Computed values

Q: What does r2SCAN+rVV10 give for Ta0.8Hf0.13Sc0.07O2.37 glass (remark: a learned potential made the glass; this method failed its lab check; its conductivities tend to be low)?
A: The κAF(300 K) is 0.688 W/(m·K) and the α(300 K) is 0.307 mm²/s.

Task: estimate the r2SCAN+rVV10 result for amorphous Zr51Al30Y19 oxide (remark: a learned potential made the glass; this method failed its lab check; its conductivities tend to be low).
Answer: κAF(300 K) 1.01 W/(m·K) and α(300 K) 0.411 mm²/s

Task: estimate the r2SCAN+rVV10 result for Se0.37As0.31Ge0.24Te0.08 glass (remark: a learned potential made the glass; this method failed its lab check; its conductivities tend to be low).
Answer: κAF(300 K) 0.150 W/(m·K) and α(300 K) 0.109 mm²/s

Task: estimate the r2SCAN+rVV10 result for silicon zirconium oxynitride glass (Zr/(Si+Zr) = 0.07, N/(N+O) = 0.62) (remark: a learned potential made the glass; this method failed its lab check; its conductivities tend to be low).
Answer: κAF(300 K) 1.14 W/(m·K) and α(300 K) 0.572 mm²/s

Task: estimate the r2SCAN+rVV10 result for Sc0.5Y0.5O1.5 glass (remark: a learned potential made the glass; this method failed its lab check; its conductivities tend to be low).
Answer: κAF(300 K) 1.03 W/(m·K) and α(300 K) 0.424 mm²/s

Q: What does r2SCAN+rVV10 give for amorphous Ta41Hf33Ge26 oxide (remark: a learned potential made the glass; this method failed its lab check; its conductivities tend to be low)?
A: The κAF(300 K) is 0.646 W/(m·K) and the α(300 K) is 0.290 mm²/s.

Q: What does r2SCAN+rVV10 give for Si0.45Al0.32P0.23O1.96 glass (remark: a learned potential made the glass; this method failed its lab check; its conductivities tend to be low)?
A: The κAF(300 K) is 0.886 W/(m·K) and the α(300 K) is 0.490 mm²/s.

Task: estimate the r2SCAN+rVV10 result for Zr0.48Si0.26Hf0.17La0.09O1.96 glass (remark: a learned potential made the glass; this method failed its lab check; its conductivities tend to be low).
Answer: κAF(300 K) 0.807 W/(m·K) and α(300 K) 0.347 mm²/s

Q: What does r2SCAN+rVV10 give for amorphous Zr36La26Si26Al12 oxide (remark: a learned potential made the glass; this method failed its lab check; its conductivities tend to be low)?
A: The κAF(300 K) is 0.777 W/(m·K) and the α(300 K) is 0.352 mm²/s.

Q: What does r2SCAN+rVV10 give for amorphous C74H26 at 1.792 g/cm³ (remark: a learned potential made the glass; this method failed its lab check; its conductivities tend to be low)?
A: The κAF(300 K) is 1.08 W/(m·K) and the α(300 K) is 0.659 mm²/s.

Task: estimate the r2SCAN+rVV10 result for Se0.85Sb0.15 glass (remark: a learned potential made the glass; this method failed its lab check; its conductivities tend to be low).
Answer: κAF(300 K) 0.134 W/(m·K) and α(300 K) 0.105 mm²/s

Q: What does r2SCAN+rVV10 give for Pb0.46Bi0.39W0.15O1.49 glass (remark: a learned potential made the glass; this method failed its lab check; its conductivities tend to be low)?
A: The κAF(300 K) is 0.367 W/(m·K) and the α(300 K) is 0.196 mm²/s.

Q: What does r2SCAN+rVV10 give for Hf0.56Al0.2Zr0.17Nb0.07O1.94 glass (remark: a learned potential made the glass; this method failed its lab check; its conductivities tend to be low)?
A: The κAF(300 K) is 0.844 W/(m·K) and the α(300 K) is 0.337 mm²/s.

Task: estimate the r2SCAN+rVV10 result for Al0.55Si0.26B0.19O1.63 glass (remark: a learned potential made the glass; this method failed its lab check; its conductivities tend to be low).
Answer: κAF(300 K) 1.01 W/(m·K) and α(300 K) 0.483 mm²/s

Q: What does r2SCAN+rVV10 give for La0.73Y0.18Al0.09O1.5 glass (remark: a learned potential made the glass; this method failed its lab check; its conductivities tend to be low)?
A: The κAF(300 K) is 0.742 W/(m·K) and the α(300 K) is 0.348 mm²/s.

Q: What does r2SCAN+rVV10 give for Ta0.38Nb0.3Zr0.22Y0.1O2.29 glass (remark: a learned potential made the glass; this method failed its lab check; its conductivities tend to be low)?
A: The κAF(300 K) is 0.754 W/(m·K) and the α(300 K) is 0.336 mm²/s.

Task: estimate the r2SCAN+rVV10 result for amorphous In34Mg30Zn25Ga11 oxide (remark: a learned potential made the glass; this method failed its lab check; its conductivities tend to be low).
Answer: κAF(300 K) 0.817 W/(m·K) and α(300 K) 0.314 mm²/s

Q: What does r2SCAN+rVV10 give for amorphous C72Si21H7 at 1.979 g/cm³ (remark: a learned potential made the glass; this method failed its lab check; its conductivities tend to be low)?
A: The κAF(300 K) is 0.989 W/(m·K) and the α(300 K) is 0.626 mm²/s.

Q: What does r2SCAN+rVV10 give for Te0.68Ge0.24Sb0.08 glass (remark: a learned potential made the glass; this method failed its lab check; its conductivities tend to be low)?
A: The κAF(300 K) is 0.132 W/(m·K) and the α(300 K) is 0.113 mm²/s.

Q: What does r2SCAN+rVV10 give for Si0.54Na0.3Zr0.16O1.55 glass (remark: a learned potential made the glass; this method failed its lab check; its conductivities tend to be low)?
A: The κAF(300 K) is 0.698 W/(m·K) and the α(300 K) is 0.353 mm²/s.

Task: estimate the r2SCAN+rVV10 result for silicon lanthanum oxynitride glass (La/(Si+La) = 0.07, N/(N+O) = 0.63) (remark: a learned potential made the glass; this method failed its lab check; its conductivities tend to be low).
Answer: κAF(300 K) 1.09 W/(m·K) and α(300 K) 0.550 mm²/s